r2SCAN predicts that PbTa4O11 (R32) (at 300 kelvin) has a phonon frequency at which cumulative κ_lat reaches 50% of the total of 73 cm-1 and a phonon frequency at which cumulative κ_lat reaches 90% of the total of 257 cm-1.
r²SCAN+rVV10 gives CsLaSnBr6 (P312) an energy above hull (E_hull) of 80 meV per atom, a cohesive energy per atom of 3.63 eV/atom, a theoretical density of 3.80 g/cc and a DFT+SOC formation energy of -1.700 eV/atom.
r2SCAN predicts that CaMg2In2 (I4/mmm) has a main component V_zz of the EFG tensor at Ca of 0.92 ×10²¹ V/m², an EFG asymmetry parameter η at the Ca site of 0.00, a Ca quadrupolar coupling constant C_Q (absolute value) of 0.903 MHz, a highest NQR transition frequency for Ca of 0.194 MHz, a main component V_zz of the EFG tensor at Mg of -0.60 ×10²¹ V/m² and an EFG asymmetry parameter η at the Mg site of 0.00.
r2SCAN gives the (101) surface of EuCu4Al8 (I4/mmm) (ending in Al over EuCu2Al2) an E_vac − E_F of 3.98 eV.
rSCAN predicts that A15 trichromium silicide (biaxially strained by -3.6% in the (110) plane, cell otherwise fixed) has a DOS near E_F (about ±0.2 eV) of 0.596 states/eV per atom.
r2SCAN gives SrIrCuAl5 (Imm2) a cell volume per atom of 18.4 Å3/atom.
r²SCAN+rVV10 predicts that C2/c Y2SiO5(10-1) on I41/amd ScVO4(100) has a work of separation (WoS) of 1.33 J/m^2, a shortest film–substrate distance of 2.16 Å and an interface dipole (ID) of -1.31 eV.
r²SCAN with HSE06 band edges gives a K interstitial in K2SrP4O12 (I-4) (Δμ at the growth limit of lowest defect ΔH_f) (remark: further charges may be stable) a defect formation energy at the valence band maximum (q = +1) of -3.77 eV.
r²SCAN+rVV10 gives praseodymium oxybromide (P4/nmm) a ΔH_f of -3.19 eV/atom.
HSE06 + SOC predicts that cubic Ca3AsN has a Seebeck coefficient α at 900 K without doping of -53 μV/K.
r²SCAN+rVV10 with HSE06 band edges gives F-43m CuBr(110) on Fd-3m Ge(110) (remark: not checked against measurements) a VBM of CuBr relative to Ge of -1.18 eV and a CBM of CuBr relative to Ge of 0.34 eV. In experiments on the interface of Ge with CuBr, the valence band offset is 0.7 eV (Ge's edge is the higher, photoemission) and the conduction band offset is 1.6 eV (in size, photoemission).
r²SCAN+D3(BJ)-ATM predicts that La2RhPdB2N2 (P-4m2) has a theoretical E_gap of 0.00 eV.
r2SCAN predicts that Y3TcO7 (C2221) has an antiferromagnetic ordering temperature of 41 K and a slowest magnon speed of 4.4 km s⁻¹.
rMS-RPBEl predicts that the (11-20) surface of NaAgCdSe2 (P3m1) (8.7 Å film) has a surface ionization potential of 4.86 eV.
r²SCAN+rVV10 predicts that ordered SnI1.5Cl0.5 (C2/m) has a closest Sn–Cl contact distance of 2.95 Å and a closest Sn–I contact distance of 3.07 Å.
r²SCAN+rVV10 predicts that ordered W0.5Mo0.5O2 (Amm2) has a theoretical E_gap of 0.86 eV.
r²SCAN+U predicts that a statistically disordered mixed crystal of LuxY1−xVO3 (x = 0.125) (Pnma) has an enthalpy of mixing of 0.6 meV per atom, a regular solution parameter Ω of 0.028 eV per shared site, a net spin magnetization of 0.40 Bohr magnetons per atom, a theoretical density of 5.87 g/cc and a relative volume of mixing ΔV_mix/V_Vegard of 0.0 %.
r2SCAN predicts that CaLa2Au (Cmcm) has an electronic density of states N(E_F) with SO coupling of 0.96 per eV per atom.
r²SCAN+rVV10 with HSE06 band edges predicts that the As vacancy in ordered GaSb0.75As0.25 (P-43m) (Δμ at the growth limit of lowest defect ΔH_f) (remark: further charges may be stable) has a defect formation energy E^f for a mid-gap Fermi level of 2.87 eV.
PBEsol gives Cs3H2F (I4/mmm) a cell volume per atom of 28.7 Å3/atom.
r2SCAN predicts that Ca3PBrCl2 (P4/mmm) has a bulk modulus K of 43 GPa.
r²SCAN + SOC gives mobile holes (h⁺) in SnF3 (Fm-3m) a Seebeck coefficient α for a doping density of 1e+18/cm³ at 300 K of 707 μV/K, a Seebeck coefficient α for a doping density of 1e+19/cm³ at 300 K of 508 μV/K, a Seebeck coefficient α for a doping density of 1e+20/cm³ at 300 K of 309 μV/K and a Seebeck coefficient α for a doping density of 1e+21/cm³ at 300 K of 109 μV/K.
r²SCAN + SOC gives electron carriers in zirconium vanadate (Pa-3) a Seebeck coefficient α for a doping density of 1e+18/cm³ at 300 K of -579 μV/K, a Seebeck coefficient α for a doping density of 1e+19/cm³ at 300 K of -382 μV/K, a Seebeck coefficient α for a doping density of 1e+20/cm³ at 300 K of -194 μV/K and a Seebeck coefficient α for a doping density of 1e+21/cm³ at 300 K of -62 μV/K.
r2SCAN predicts that Fe2NiAu (P4mm) has a Ni atomic magnetic moment μ(Ni) of 0.73 μ_B and an Au atomic magnetic moment μ(Au) of 0.05 μ_B.
r²SCAN shifted to the HSE06 gap predicts that Ca3Ag2Si4O14 (C2/c) has a RI (long-wavelength limit) of 1.92, a high-frequency dielectric constant ε_∞ of 3.68, an index of refraction n for 589 nm light of 2.02, a Δn(λ → ∞) of 0.118, a birefringence at a wavelength of 589 nm of 0.157 and a photon energy at which the direct absorption coefficient reaches 1 μm⁻¹ of 2.68 eV.
HSE06 predicts that Ba4HfO6 (R-3c) has a theoretical E_gap of 4.51 eV.
HSE06 + SOC predicts that holes in Rb2Au3Tl (Pmma) has a Seebeck coefficient α for a doping density of 1e+18/cm³ at 300 K of -4 μV/K, a Seebeck coefficient α for a doping density of 1e+19/cm³ at 300 K of -3 μV/K, a Seebeck coefficient α for a doping density of 1e+20/cm³ at 300 K of -2 μV/K and a Seebeck coefficient α for a doping density of 1e+21/cm³ at 300 K of 4 μV/K.
r²SCAN+U gives MnIn2SnO6 (R-3) a magnetic moment of 0.00 Bohr magnetons per atom.
r2SCAN gives V6W5Al (Cmmm) a cell volume per atom of 14.4 Å3/atom.
r2SCAN predicts that Na2Li2B2O5 (Cmcm) has a theoretical lowest direct bandgap of 5.12 eV.
r2SCAN predicts that In6Ga5 (C2/m) has a theoretical E_gap of 0.00 eV.
r2SCAN predicts that Mg4Au (I4/m) has an Au 5d partial density of states at the Fermi level per eV per Au atom of 0.046.